Computed values

| compound | symmetry | case | theory | remark | result |
|---|---|---|---|---|---|
| molybdenum chromium aluminum carbide (MoCr3Al2C2) | P3m1 | (10-10) in-plane biaxial strain of -0.5% | OFR2 | - | density of states within about 0.2 eV of the Fermi level 0.720 states/eV per atom |
| barium digermanide | P-3m1 | in the BaSi2 lattice | WC | - | density of states within about 0.2 eV of the Fermi level 0.112 states/eV per atom |
| molybdenum aluminum gallium antimonide (Mo3AlGa2Sb3) | Fmm2 | (100) in-plane biaxial strain of -1.6% | r2SCAN | - | density of states within about 0.2 eV of the Fermi level 0.098 states/eV per atom; energy relative to the unstrained cell 10.83 meV/atom; mean in-plane stress, positive in tension -6.598 GPa |
| intermetallic Mn3FePt4 | P4/mmm | - | r2SCAN | not the ground state | density of states within about 0.2 eV of the Fermi level 0.369 states/eV per atom; spin polarisation near the Fermi level -39.24 %; shear modulus (Hill average) 79.98 GPa; Young's modulus (Hill average) 209.6 GPa; elastic constant C11 288.5 GPa; elastic constant C12 106.5 GPa |
| AgSn2Bi | P21/m | - | PBEsol | - | density of states within about 0.2 eV of the Fermi level 0.459 states/eV per atom |
| intermetallic Cu2RhAl3 | P4/mmm | - | PBEsol | - | density of states within about 0.2 eV of the Fermi level 0.351 states/eV per atom; elastic constant C11 155.6 GPa; elastic constant C12 159.3 GPa; elastic constant C13 131.5 GPa; elastic constant C33 207.1 GPa; elastic constant C44 100.6 GPa |
| ordered Zn0.8Hg0.2O | I4/m | - | PBEsol | - | density of states within about 0.2 eV of the Fermi level 0.102 states/eV per atom |
| intermetallic Mg2Y2LuIn | P-3m1 | under biaxial strain of +1.5% in the (0001) plane, other dimensions fixed | HSE06 | - | density of states within about 0.2 eV of the Fermi level 0.573 states/eV per atom; energy relative to the unstrained cell 5.185 meV/atom; mean in-plane stress, positive in tension 2.000 GPa |
| intermetallic DyIrAl2 | Cmcm | - | HSE06 | not the ground state | density of states within about 0.2 eV of the Fermi level 0.413 states/eV per atom; spin polarisation near the Fermi level 9.79 %; largest spin moment on one atom 5.089 μB |
| intermetallic MoPt3Cu2 | P4/mmm | (001) in-plane biaxial strain of +1% | PBEsol+SOC | - | density of states within about 0.2 eV of the Fermi level 0.676 states/eV per atom |
| intermetallic Nb2Ru | P-3m1 | - | rSCAN | - | density of states within about 0.2 eV of the Fermi level 0.433 states/eV per atom |
| intermetallic TiVFeCo | F-43m | (001) in-plane biaxial strain of -1.6% | r2SCAN | - | density of states within about 0.2 eV of the Fermi level 0.775 states/eV per atom; mean Fermi velocity 2.632 10⁵ m/s; spin polarisation near the Fermi level 63.88 %; largest spin moment on one atom 1.416 μB; energy relative to the unstrained cell 6.575 meV/atom; mean in-plane stress, positive in tension -4.975 GPa |
| RuIr3 | P-6m2 | - | HISS | - | density of states within about 0.2 eV of the Fermi level 0.806 states/eV per atom; mean Fermi velocity 6.342 10⁵ m/s |
| W2Nb2CN | I-4m2 | - | HSE06 | - | density of states within about 0.2 eV of the Fermi level 0.322 states/eV per atom |
| ruthenium germanide (Ru8Ge) | I4/mmm | - | r2SCAN | - | density of states within about 0.2 eV of the Fermi level 0.815 states/eV per atom |
| zirconium tantalum telluride (Zr2TaTe6) | C2/m | - | mBEEF | - | density of states within about 0.2 eV of the Fermi level 0.441 states/eV per atom |